Simulation summary

## 1L-SnS/1L-Sb2Te3
r2SCAN+rVV10 results
binding energy E_b: 18.67 meV/Å^2
interface spacing: 3.374 Å
interface dipole: -0.065 eV

## 1L-WSe2/1L-HfSe2
r2SCAN+rVV10 results
binding energy E_b: 15.6 meV/Å^2
interface spacing: 3.52 Å
interface dipole: -0.0436 eV

## 1L-PtTeSe/1L-MoO3
r2SCAN+rVV10 results
remark: unreliable, as it has next to no gap
binding energy E_b: 11.2 meV/Å^2
interface spacing: 2.99 Å
interface dipole: -1.14 eV